At the r2SCAN meta-GGA level, the Y-Ni-Ag-Sn compound Y2Ni3AgSn4 (P-4m2) shows a real permittivity ε′ at 633 nm of 0.89 and an imaginary part of the dielectric function at 633 nm of 13. At the r2SCAN meta-GGA level, the Ca-Sc-Au compound CaSc3Au4 (R-3m) shows a real permittivity ε′ at 633 nm of -3.7 and an imaginary part of the dielectric function at 633 nm of 6.8. At the r2SCAN meta-GGA level, the strontium nickel phosphide Sr3Ni4P4 (Immm) shows a real permittivity ε′ at 633 nm of -0.02 and an imaginary part of the dielectric function at 633 nm of 9.8. At the r2SCAN meta-GGA level, the Y-Pt-Zn compound Y2Pt4Zn5 (Fmmm) shows a real permittivity ε′ at 633 nm of -5.3 and an imaginary part of the dielectric function at 633 nm of 16. At the r2SCAN meta-GGA level, the Ti-Pd-Al compound Ti2Pd9Al (P4/mmm) shows a real permittivity ε′ at 633 nm of -2.3 and an imaginary part of the dielectric function at 633 nm of 46. According to r2SCAN meta-GGA, the Nd-Rh-In compound Nd2Rh2In (P4/mbm) has a real permittivity ε′ at 633 nm of -4.7 and an imaginary part of the dielectric function at 633 nm of 20. At the r2SCAN meta-GGA level, the Mg-Pd-Al compound MgPd2Al2 (P4/mbm) shows a real permittivity ε′ at 633 nm of -2.8 and an imaginary part of the dielectric function at 633 nm of 21. At the r2SCAN meta-GGA level, Ca2Zn5Si3 (P4mm) shows a real permittivity ε′ at 633 nm of 5.7 and an imaginary part of the dielectric function at 633 nm of 19. At the r2SCAN meta-GGA level, the Ti-Ru-Au compound Ti5Ru4Au (P4/mmm) shows a real permittivity ε′ at 633 nm of 16 and an imaginary part of the dielectric function at 633 nm of 29. According to r2SCAN meta-GGA, Ti2FeCo (P4/mmm) has a real permittivity ε′ at 633 nm of 7.5 and an imaginary part of the dielectric function at 633 nm of 25. At the r2SCAN meta-GGA level, Ag3Au4Ga2 (C2/m) shows a real permittivity ε′ at 633 nm of -19 and an imaginary part of the dielectric function at 633 nm of 10. According to r2SCAN meta-GGA, AgSb (C2/m) has a real permittivity ε′ at 633 nm of 2.4 and an imaginary part of the dielectric function at 633 nm of 11. At the r2SCAN meta-GGA level, the Ag-Au-Al compound AgAuAl (Cmcm) shows a real permittivity ε′ at 633 nm of -12 and an imaginary part of the dielectric function at 633 nm of 20. At the r2SCAN meta-GGA level, the strontium calcium rhodium phosphide SrCaRhP (Amm2) shows a real permittivity ε′ at 633 nm of 7.9 and an imaginary part of the dielectric function at 633 nm of 17. At the r2SCAN meta-GGA level, Ba3LaAu2Ga6 (P6/mmm) shows a real permittivity ε′ at 633 nm of -4.6 and an imaginary part of the dielectric function at 633 nm of 11. According to r2SCAN+rVV10, the calcium arsenide CaAs (P63/mmc) has a real permittivity ε′ at 633 nm of 2.1 and an imaginary part of the dielectric function at 633 nm of 0.50. At the r2SCAN+rVV10 level, Ba2C2At (C2/c) shows a real permittivity ε′ at 633 nm of 1.2 and an imaginary part of the dielectric function at 633 nm of 2.6. At the r2SCAN meta-GGA level, the titanium platinum carbide Ti2PtC (R-3m) shows a real permittivity ε′ at 633 nm of 4.6 and an imaginary part of the dielectric function at 633 nm of 11. According to r2SCAN meta-GGA, the yttrium gallium selenide Y2GaSe (Cmcm) has a real permittivity ε′ at 633 nm of 0.47 and an imaginary part of the dielectric function at 633 nm of 10. At the r2SCAN meta-GGA level, Ir2GeSi (P21/m) shows a real permittivity ε′ at 633 nm of 9.8 and an imaginary part of the dielectric function at 633 nm of 9.6. According to r2SCAN meta-GGA, Zr4SnN2S (P-6m2) has a real permittivity ε′ at 633 nm of -1.3 and an imaginary part of the dielectric function at 633 nm of 18. At the r2SCAN meta-GGA level, the Ta-Mo compound Ta6Mo (I4/mmm) shows a real permittivity ε′ at 633 nm of -0.75 and an imaginary part of the dielectric function at 633 nm of 12. According to r2SCAN meta-GGA, the Y-Au-Zn compound Y2Au2Zn (P4/mbm) has a real permittivity ε′ at 633 nm of -7.7 and an imaginary part of the dielectric function at 633 nm of 10. According to r2SCAN meta-GGA, CaCo2SiP (I4mm) has an imaginary part of the dielectric function at 633 nm of 12. At the r2SCAN meta-GGA level, the Ba-Sr-In compound Ba2SrIn2 (P-3m1) shows a real permittivity ε′ at 633 nm of -5.3 and an imaginary part of the dielectric function at 633 nm of 13. According to r2SCAN meta-GGA, the Hf-Pd-Ga compound Hf6Pd7Ga16 (Fm-3m) has a real permittivity ε′ at 633 nm of 4.1 and an imaginary part of the dielectric function at 633 nm of 27. According to r2SCAN meta-GGA, the Cr-Mn-Fe compound CrMn2Fe5 (I4/mmm) has a real permittivity ε′ at 633 nm of -4.9 and an imaginary part of the dielectric function at 633 nm of 22. At the r2SCAN meta-GGA level, the Hf-Mo-Au compound Hf2MoAu (P4/mmm) shows a real permittivity ε′ at 633 nm of 3.5 and an imaginary part of the dielectric function at 633 nm of 17. At the r2SCAN meta-GGA level, ThMo2Si2C (P4/mmm) shows a real permittivity ε′ at 633 nm of -0.76 and an imaginary part of the dielectric function at 633 nm of 23. According to r2SCAN meta-GGA, the La-Ni-Cu compound La4Ni5Cu2 (P2/m) has a real permittivity ε′ at 633 nm of 3.0 and an imaginary part of the dielectric function at 633 nm of 21. According to r2SCAN meta-GGA, the Mg-Ti-Nb compound MgTiNb (P4/nmm) has a real permittivity ε′ at 633 nm of -14 and an imaginary part of the dielectric function at 633 nm of 22. At the r2SCAN meta-GGA level, the Y-Ag compound Y3Ag (Immm) shows a real permittivity ε′ at 633 nm of -1.7 and an imaginary part of the dielectric function at 633 nm of 14.